Within RPBE, the (114) surface of Fe-Pd compound FePd<sub>7</sub> (No. 139) is found to have an adsorption energy of S by RPBE of -1.25 eV.